Calculated properties

Compound & Symmetry & Functional & Remark & Result \\
\hline
vertical GeH/BiTeBr heterostructure of monolayers & - & HSE06 with r²SCAN's spin-orbit shift & unreliable, as it has next to no gap & calculated energy gap of GeH 1.95 eV \\
ordered Sn$_{0.5}$Ge$_{0.5}$O$_{2}$ & No. 14 & DFT-r2SCAN & - & modulus of rigidity (G) 118 GPa; elastic modulus 301 GPa \\